Calculated properties

r2SCAN+U+rVV10 run on Mn(HSO4)2·H2O in P21/c finished: ΔHf = -1.5 eV/atom
r2SCAN+rVV10 run on tetragonal Ta5Ge3 (211) on top of cubic Si (111) finished: closest atomic contact across the interface = 2.31 Å